Computed values

With r2SCAN+rVV10, we obtain for B1 RbCl a cell volume (Z = 4) of 280.6 Å³ and a volume per atom of 35.08 Å³.
With PBE+D3(BJ), we obtain for HfZrS4 [C2/m, no. 12] a cell volume of 259.8 Å³ and a number of formula units Z of 2.
With MACE-MPA-0 (machine-learned potential), we obtain for Ti2Si5C5Sn2 [R3m, no. 160] a cell volume (hexagonal axes) of 605.2 Å³ and a number of atoms in the cell of 42.
With PET-OMAD-S+D3(BJ) (machine-learned potential), we obtain for wurtzite ZnS [P63mc, no. 186] a cell volume (4 atoms) of 74.77 Å³.
Calculations on Cd3S2Se [P-4m2, no. 115] with PBEsol yield a cell volume (12 atoms) of 310.9 Å³.
With PET-OMat-S (machine-learned potential), we obtain for NaLa2TaO6 [P21/c] a cell volume of 285.2 Å³ and a number of formula units Z of 2.
With PBEsol, we obtain for Ti4TaCo3 [P4/mmm] a cell volume (Z = 1) of 109.7 Å³.
Calculations on Ga4AlN5 [R3m, no. 160] with PBEsol0 yield a cell volume (hexagonal axes) of 328.5 Å³ and a number of formula units Z of 3.
With PET-OMAD-S (machine-learned potential), we obtain for HfSi2N4 [R3m, no. 160] a cell volume (hexagonal axes) of 420.8 Å³, a number of atoms in the cell of 42 and a volume per atom of 10.02 Å³.
Calculations on Ga5Al3P5As3 [Pm, no. 6] with PET-OMat-S (machine-learned potential) yield a cell volume of 357.0 Å³, a number of formula units Z of 1 and a volume per atom of 22.31 Å³.
With PET-OMat-S (machine-learned potential), we obtain for WSO6 [P4mm, no. 99] a cell volume of 98.66 Å³, a number of formula units Z of 1 and a volume per atom of 12.33 Å³.
With r2SCAN+rVV10, we obtain for Cr5As3 [Pnma, no. 62] a cell volume (Z = 4) of 497.9 Å³.
Calculations on Cd2SeTe [P-4m2, no. 115] with Stillinger-Weber (force field) yield a cell volume of 122.9 Å³, a number of formula units Z of 1 and a volume per atom of 30.73 Å³.
With PBEsol, we obtain for VAu [Pmma, no. 51] a cell volume (Z = 2) of 59.18 Å³.
Calculations on WReS4 [P21/m, no. 11] with r2SCAN+D3(BJ) yield a cell volume of 219.7 Å³ and a number of atoms in the cell of 12.
With WC, we obtain for Na2Cd3Te4 [P-43m] a cell volume (Z = 1) of 303.6 Å³ and a volume per atom of 33.73 Å³.
With PBE, we obtain for Mg2Y4Ni2CuAg [Amm2, no. 38] a cell volume of 435.9 Å³, a number of atoms in the cell of 20 and a volume per atom of 21.79 Å³.
Calculations on K2CdGeSe4 [I-42m, no. 121] with MACE-MPA-0 (machine-learned potential) yield a cell volume (Z = 2) of 464.7 Å³ and a volume per atom of 29.04 Å³.
With HSE06+D3, we obtain for Hf2TiS2Se4 [C2/m, no. 12] a cell volume (18 atoms) of 423.7 Å³ and a volume per atom of 23.54 Å³.
Calculations on BaCoTeO6 [P312, no. 149] with r2SCAN+U yield a cell volume of 129.6 Å³ and a number of formula units Z of 1.
Calculations on LiAgF2 [R-3m] with PET-MAD-S 1.6 (machine-learned potential) yield a cell volume (hexagonal axes) of 131.4 Å³ and a number of atoms in the cell of 12.
Calculations on CsVMoBr6 [P3m1] with r2SCAN+U yield a cell volume (Z = 1) of 328.6 Å³.
With PBE, we obtain for LaScYSbO6 [R3] a cell volume (hexagonal axes) of 450.3 Å³ and a number of atoms in the cell of 30.
Calculations on Sc8Se3S3 [C2/m] with PBEsol yield a cell volume of 562.5 Å³ and a number of formula units Z of 2.
With PBEsol, we obtain for Pd2Au3Sn2 [C2/m, no. 12] a cell volume (Z = 2) of 249.1 Å³.
Calculations on BaLa2MnO5 [I4/mcm, no. 140] with r2SCAN+U yield a cell volume (36 atoms) of 566.6 Å³.
With PBEsol, we obtain for CaCrOTe [Pmn21, no. 31] a cell volume of 318.2 Å³ and a number of atoms in the cell of 16.
Calculations on Nowotny–Juza LiZnAs with LDA yield a cell volume of 196.1 Å³, a number of formula units Z of 4 and a volume per atom of 16.34 Å³.
Calculations on GeN2H2 [I-42d, no. 122] with r2SCAN yield a cell volume of 212.0 Å³ and a number of formula units Z of 4.
Calculations on Ni6GeSi2 [P-6, no. 174] with BEEF-vdW yield a cell volume (Z = 1) of 103.9 Å³.
With revTPSS, we obtain for Sr2MgAg2 [C2/c, no. 15] a cell volume (Z = 4) of 576.8 Å³.
Calculations on Nb2Te5 [Cmcm, no. 63] with r2SCAN+rVV10 yield a cell volume of 2395 Å³ and a number of atoms in the cell of 84.